DFT results

With r2SCAN with HSE06 band edges, we obtain for Al vacancy in wurtzite AlAs (P63mc) (in the growth that favours it most) (remark: further charges may be stable) a defect formation energy of the -3 charge state for E_F at the valence band edge of 6.37 eV.
With r2SCAN + SOC, we obtain for Cu3PO4 (I-42m, no. 121) (remark: The undoped crystal's own electrons and holes change the coefficient by 10 μV/K or more up to 10²¹ per cm³ at 300 K, up to 10²¹ at 600 K and up to 10²¹ at 900 K, and the second set's often at heavier doping and lower temperature too. Those values, of which some even have their sign reversed, hang on the overlap, and on giving electrons and holes the same relaxation time. r2SCAN can close a real gap. HSE06 gives these bands a gap of 1.26 eV) an intrinsic thermopower at 300 K of 0 μV/K, an intrinsic thermopower at 600 K of -28 μV/K and an intrinsic thermopower at 900 K of -49 μV/K.
Calculations on Hf2Ge (I4/mcm, no. 140) ((110)-plane biaxial strain: +1.6%) with r²SCAN yield a strain energy of 8.580 meV per atom and a mean in-plane stress (negative in compression) of 4.344 GPa.
Calculations on C8H11N3O4Zn (P-1) with r2SCAN+rVV10 shifted to the HSE06 gap yield a zero-frequency electronic refractive index of 1.68, a high-frequency dielectric constant of 2.82, an optical constant n at 589 nm of 1.71, an optical birefringence (λ → ∞) of 0.252, an optical anisotropy Δn (589 nm) of 0.276 and a ν_d of 29.
Calculations on double perovskite Sr2TmRuO6 with r2SCAN shifted to the HSE06 gap yield a zero-frequency electronic refractive index of 2.22, a high-frequency dielectric constant of 4.92, an optical constant n at 589 nm of 2.36, an optical birefringence (λ → ∞) of 0.026, an optical anisotropy Δn (589 nm) of 0.051 and a threshold energy for direct absorption of 1 per micrometer of 2.87 eV.
Calculations on single-layer indium monoselenide supported on cadmium(0001) with r2SCAN+rVV10 yield a W_ad (unrelaxed) of 0.379 J/m2, an interfacial separation d_int of 3.26 Å, a contact work function of 3.89 eV and a sheet-induced vacuum level shift of 0.269 eV.
With r2SCAN+rVV10, we obtain for RbLiSnAs2 (C2/m, no. 12) an energy above hull (E_hull) of 1 meV per atom, a crystal binding energy relative to isolated atoms of 2.95 eV atom⁻¹, a crystallographic density D_x of 4.15 g/cm^3 and an energy of formation including the spin-orbit interaction of -0.537 eV atom⁻¹.
With r²SCAN, we obtain for BaGeS3 (P2_1/c, no. 14) a κ_L along a at 300 K (BTE, r2SCAN) of 0.53 W/mK, a component of the lattice thermal conductivity tensor along b at 300 K (DFT-r2SCAN, BTE) of 0.53 W/mK, a κ_L along c at 300 K (r2SCAN-BTE) of 0.48 W/mK, a cutoff MFP giving half of the total lattice thermal conductivity at 300 K by the BTE with the r2SCAN meta-GGA of 20.3 nm, a Tr(κ_L)/3 of the isotopically pure material at 300 K (BTE, r2SCAN functional) of 0.51 W/mK and a relative weight of four-phonon processes in the scattering of heat-conducting phonons at 300 K (r2SCAN Boltzmann transport) of 19.7 %.
With r²SCAN, we obtain for CsK(ClO4)2 (R-3m, no. 166) a calculated bandgap of 6.7 eV.
With r²SCAN, we obtain for Sc2HfSe4 (C2/m, no. 12) a resistivity × MFP, worst axis of 92.3 ×10⁻¹⁶ Ω m².
With r²SCAN, we obtain for Rb2AmTa2O7 (I4/mmm) a rubidium 4p occupation number per atom of 5.9, an occupied Rb 4p band center relative to the Fermi level of -12.46 eV, an americium 6d occupation number per atom of 0.8, an occupied Am 6d band center relative to the Fermi level of -5.87 eV, an americium 5f occupation number per atom of 6.8 and an occupied Am 5f band center relative to the Fermi level of -0.27 eV.
With r²SCAN, we obtain for Ca3Ni4P4 (Immm, no. 71) an interband part of Im ε(ω) at a photon energy of 3 eV of 7.3 and an interband part of Im ε(ω) at a photon energy of 5 eV of 6.5.
Calculations on VPtB (Cmcm, no. 63) with r²SCAN yield a spectral extent of optical hyperbolicity of 0.00 eV and an interband ε_2 averaged over 800–2500 nm of 43.
With r2SCAN+U, we obtain for Mn2TiF8 (C2/m, no. 12) an avg. spin mag. moment per Mn (own + induced) of 5 μ_B.
Calculations on Ba2AlH7 (C2/c, no. 15) with r²SCAN yield a ΔE_f of -0.5 eV atom⁻¹.
Calculations on Al with HSEsol yield a calculated bandgap of 0.0 eV. Measurements on Al (Fm-3m) find a band gap of 0 eV (a metal, no gap).
With rVV10, we obtain for ScSb3SeTe5 (Pm, no. 6) (remark: without LO-TO splitting) a maximum zone-center phonon frequency (no LO-TO splitting) of 213 cm⁻¹.
With HSE06, we obtain for Ca3AlTi2Si3O14F (P-1, no. 2) a bandgap calculated with spin–orbit coupling (SOC) of 4.79 eV.
Calculations on the (111) surface plane of BaYCl5 (C2/c, no. 15) with r²SCAN yield a surface ionisation energy of 7.7 eV.
Calculations on orthorhombic cobalt monoboride (110) grown on cubic tin telluride (100) with r2SCAN+rVV10 yield a shortest interatomic distance across the interface of 2.22 Å and an interface dipole potential step ΔV of 0.964 eV.
Calculations on MnPt3 (I4/mmm, no. 139) with r²SCAN yield an absolute value of the spin moment μ_S at the Mn site (SOC included) of 4.02 μ_B.
Calculations on a missing S atom (VS) in Ag2GaAlS4 (I-4, no. 82) with r2SCAN with HSE06 band edges yield a ZPL (h⁺ capture at q = -1) of 2.16 eV, a structural relaxation energy after a defect of charge -1 captures a hole of 0.35 eV, an avg. phonon energy (h⁺ capture at q = -1) of 30 meV, a HR factor S, lower limit (h⁺ capture, charge state -1) of 11.4, a classical barrier height E_b for nonradiative h⁺ capture at q = -1 of 2.36 eV and a peak emission energy E_em for hole capture at charge -1 (if radiative) of 1.81 eV.
Calculations on Fe5Al3 (Cmmm, no. 65) with r²SCAN yield an interband ε_2 averaged over 800–2500 nm of 23.
With r²SCAN, we obtain for Na2AgTlBr3Cl3 (P1, no. 1) a CBM effective mass of 0.51 mₑ.